Simulation summary

When Sc₃C₂ (space group P3̄m1) (at 15 GPa) is calculated with r2SCAN, the relative volume variation is -20.23 %.